crystal  space group  case  functional  remark  result
orthorhombic NbMoPtAl5  Pmm2  -  PET-OMAD-S (machine-learned potential)  -  ΔE_f -0.47 eV/atom
monoclinic Sr5P8  C2/m  O-on-P substitution (O_{P}), Wyckoff 4i, x = 0.29, y = 0, z = 0.74, growth conditions giving the defect its lowest formation energy  r2SCAN+rVV10 with HSE06 band edges  -  defect formation energy ΔH_D,q (q = +1, E_F = E_V) 0.44 eV; defect formation energy ΔH_D,q (q = 0, E_F = E_V) 2.11 eV; defect formation energy ΔH_D,q (q = -1, E_F = E_V) 2.85 eV
rhombohedral Mg2MnWO6  R3  -  r2SCAN+U and HSE06  -  elastic constant C15 4.4 GPa
hexagonal Sc3Pt2CuIn3  P-62m  -  r2SCAN  -  reflection dip wavelength λ_dip 430 nm; reflectance at the dip 45 %
tetragonal ScMnFeB2  I-4m2  -  r2SCAN  -  volume per atom 10.6 Å3/atom
tetragonal LiSr4Si4N8F  P4nc  evaluated at temperature T = 300 K  r2SCAN  -  median MFP of heat-carrying phonons 67 nm; thermal-conductivity-weighted median phonon group velocity 3.8 km/s; median lifetime of heat-carrying phonons 13 ps
PtIn4  Im-3m  -  HSEsol  -  C11 112.9 GPa; C12 55.52 GPa; C44 26.41 GPa
Rb2Ni3Se4  Fmmm  -  r2SCAN+rVV10  -  VB1–VB2 splitting 0.27 eV
Ba2MgPd4Sn3  P-4m2  -  r2SCAN  -  Sn 5p orbital occupancy per atom 3.1; centroid of the occupied Sn 5p PDOS (E_F = 0) -2.48 eV
NiAu2(NH3)2(CN)4  C2/c  -  r2SCAN+rVV10  -  elastic constant C44 3.9 GPa; elastic constant C55 32.0 GPa; elastic constant C66 17.8 GPa; elastic constant C15 30.7 GPa; elastic constant C25 4.0 GPa; elastic constant C35 37.3 GPa
monoclinic SrGeS2  Pm  -  r2SCAN  -  hull distance 68 meV atom⁻¹; E_coh 4.26 eV/atom; density 3.96 g/cc
tetragonal CeThS4  P4/mmm  -  r2SCAN  -  electron effective mass for density of states calculations 11 m0; effective conduction band density of states (300 K) 8.9e+20 cm^-3; gap to the next-higher conduction band 0.00 eV; hole effective mass 0.69 m0; valence band DOS mass 2.2 m0; effective density of states in the valence band at 300 K 8.1e+19 cm^-3
Ni5O6  C2/m  -  r2SCAN  -  computed band gap 0.13 eV
ZnMnTe2  P-4m2  at 300 K  r2SCAN+rVV10  -  third-order force as a percentage of the second-order force for classical thermal displacements 23; percentage share of four-phonon interactions in the scattering of heat-conducting phonons 27; tunnelling contribution as a percentage of thermal conductivity 0.00
tetragonal Nb2AuSn  I4/mmm  -  r2SCAN  -  ρλ product along the least favorable axis 29.0 ×10⁻¹⁶ Ω m²
rhombohedral CaMnF6  R-3  -  r2SCAN+U  -  m(Mn) 2.49 μB
Ca2TiSnSi2O10  P-1  holes  HSE06 + spin-orbit coupling  -  Seebeck coefficient α for a doping density of 1e+18/cm³ at 300 K 743 μV/K; Seebeck coefficient α for a doping density of 1e+19/cm³ at 300 K 545 μV/K; Seebeck coefficient α for a doping density of 1e+20/cm³ at 300 K 348 μV/K; Seebeck coefficient α for a doping density of 1e+21/cm³ at 300 K 157 μV/K
monoclinic Sm2Ta2O7Cl2  C2/m  -  r2SCAN  without LO-TO splitting  maximum zone-center phonon frequency (no LO-TO splitting) 863 cm⁻¹
ZrNb2C3  Immm  (103) surface, ending in ZrNb2C3 over ZrNb2C3  r2SCAN  -  E_surf 1.59 J m⁻²
alpha-SnO  P4/nmm  -  r2SCAN+rVV10  -  gravimetric heat capacity (T = 300 K) 0.324 J/(g K)
rhombohedral RbInO2  R-3m  +3% [0001] uniaxial strain, lateral dimensions fixed  PBEsol  -  computed band gap 2.05 eV
tetragonal VMnCoAl  P4mm  -  r2SCAN + spin-orbit coupling  -  V orbital moment for magnetization along the c axis -0.003 μB; local orbital moment on V for spin quantisation along the a axis -0.003 μB
BaSrCrTaO6  F-43m  -  HSE06  not the ground state  highest Γ-point phonon frequency of the simulation cell 848.2 cm⁻¹; max. atomic spin moment m_s 2.582 μB; alloy formation enthalpy from the I4/m parent compounds Sr2CrTaO6 and Ba2CrTaO6 7.104 meV atom⁻¹
cubic CaAg3Ni4O12  Im-3  -  r2SCAN+U  -  elastic constant C11 297 GPa; elastic constant C12 121 GPa; elastic constant C44 92.5 GPa